According to r²SCAN, AlCo7 (P-6m2, no. 187) has a largest atomic moment of 1.95 μB, a magnetisation of 1.54 T, a size of the spin polarisation at Fermi level of 66 % and a lead of parallel spins over the best other order of 124 meV per magnetic atom.
At the r²SCAN level, Ta3Fe2Si (P2/m) shows a largest atomic moment of 2.41 μB, a magnetisation of 0.00 T, a size of the spin polarisation at Fermi level of 0.00 % and a lead of parallel spins over the best other order of -21 meV per magnetic atom.
At the r2SCAN+U level, NiO6SiY2 (I41/acd, no. 142) shows a largest atomic moment of 1.69 μB, a magnetisation of 0.00 T and a lead of parallel spins over the best other order of -2 meV per magnetic atom.
At the r2SCAN+rVV10 level, CuNi8Pd (P4/m, no. 83) shows a largest atomic moment of 0.81 μB, a magnetisation of 0.64 T, a size of the spin polarisation at Fermi level of 71 % and a lead of parallel spins over the best other order of 54 meV per magnetic atom.
According to r2SCAN+U, CoMnNd2O6 (P21/c, no. 14) (remark: 4f moments left out) has a largest atomic moment of 2.76 μB, a magnetisation of 0.60 T and a lead of parallel spins over the best other order of 22 meV per magnetic atom.
According to r²SCAN, Fe3GeH (Pm-3m, no. 221) has a largest atomic moment of 2.47 μB, a magnetisation of 1.79 T, a size of the spin polarisation at Fermi level of 41 % and a lead of parallel spins over the best other order of 31 meV per magnetic atom.
At the r2SCAN+U level, NbNi3O6 (R-3, no. 148) (remark: the magnetic order is undecided) shows a largest atomic moment of 1.68 μB, a magnetisation of 0.23 T and a lead of parallel spins over the best other order of -3 meV per magnetic atom.
At the r2SCAN+rVV10 level, ClSeTi (P21/m, no. 11) shows a largest atomic moment of 0.71 μB, a magnetisation of 0.00 T, a size of the spin polarisation at Fermi level of 0.00 % and a lead of parallel spins over the best other order of -24 meV per magnetic atom.
At the r²SCAN level, Fe6GeB2 (Immm) shows a largest atomic moment of 2.64 μB, a magnetisation of 1.78 T, a size of the spin polarisation at Fermi level of 42 % and a lead of parallel spins over the best other order of 85 meV per magnetic atom.
At the r²SCAN level, Cu2KNi2S3 (P4mm, no. 99) (remark: the magnetic order is undecided) shows a largest atomic moment of 0.64 μB, a magnetisation of 0.00 T, a size of the spin polarisation at Fermi level of 0.00 % and a lead of parallel spins over the best other order of -1 meV per magnetic atom.
At the r2SCAN+U level, InAl2TiO6 (P1) (remark: the magnetic order is undecided) shows a largest atomic moment of 0.70 μB, a magnetisation of 0.12 T and a lead of parallel spins over the best other order of 0.0 meV per magnetic atom.
At the r²SCAN level, Al4CeCoSi2 (P4/mmm, no. 123) (remark: the magnetic order is undecided) shows a largest atomic moment of 0.90 μB, a magnetisation of 0.00 T, a size of the spin polarisation at Fermi level of 0.00 % and a lead of parallel spins over the best other order of -2 meV per magnetic atom.
At the r2SCAN+U level, Ni5O6 (C2/m, no. 12) (remark: the magnetic order is undecided) shows a largest atomic moment of 1.66 μB, a magnetisation of 0.22 T and a lead of parallel spins over the best other order of -46 meV per magnetic atom.
At the r²SCAN level, Ba3O5V (P4/mmm, no. 123) shows a largest atomic moment of 0.75 μB, a magnetisation of 0.00 T and a lead of parallel spins over the best other order of -71 meV per magnetic atom.
At the r2SCAN+U level, Co3O5Zr (Cm, no. 8) shows a largest atomic moment of 2.57 μB, a magnetisation of 0.00 T and a lead of parallel spins over the best other order of -43 meV per magnetic atom.
According to r2SCAN+rVV10, Nb2MoTe4 (P-1) (remark: the magnetic order is undecided) has a largest atomic moment of 1.09 μB, a magnetisation of 0.03 T, a size of the spin polarisation at Fermi level of 15 % and a lead of parallel spins over the best other order of -74 meV per magnetic atom.
According to r2SCAN+U, MgVO3 (Cmcm) (remark: the magnetic order is undecided) has a largest atomic moment of 0.72 μB, a magnetisation of 0.00 T and a lead of parallel spins over the best other order of 0.0 meV per magnetic atom.
According to r2SCAN+U, Ca2W2O7 (I41/a) has a largest atomic moment of 0.47 μB, a magnetisation of 0.17 T and a lead of parallel spins over the best other order of 9 meV per magnetic atom.
According to r²SCAN, AlFe3MgO9Zr (P3c1, no. 158) has a largest atomic moment of 3.62 μB, a magnetisation of 0.00 T and a lead of parallel spins over the best other order of -334 meV per magnetic atom.
According to r²SCAN, Co2FeY2 (Cmce, no. 64) has a largest atomic moment of 2.55 μB, a magnetisation of 0.00 T, a size of the spin polarisation at Fermi level of 0.00 % and a lead of parallel spins over the best other order of -30 meV per magnetic atom.
According to r²SCAN, orthorhombic CaVO3 (Pnma) (remark: the magnetic order is undecided) has a largest atomic moment of 0.81 μB, a magnetisation of 0.22 T, a size of the spin polarisation at Fermi level of 100 % and a lead of parallel spins over the best other order of 4 meV per magnetic atom.
At the r2SCAN+rVV10 level, S2TaV (P63/mmc, no. 194) shows a largest atomic moment of 1.93 μB, a magnetisation of 0.00 T, a size of the spin polarisation at Fermi level of 0.00 % and a lead of parallel spins over the best other order of -243 meV per magnetic atom.
According to r2SCAN+U, MnTi2GeO6 (R-3) has a largest atomic moment of 4.14 μB, a magnetisation of 0.00 T and a lead of parallel spins over the best other order of -28 meV per magnetic atom.
According to r2SCAN+rVV10, η-carbide-type OZn3Zr3 has a largest atomic moment of 0.04 μB, a magnetisation of 0.03 T and a size of the spin polarisation at Fermi level of 8 %.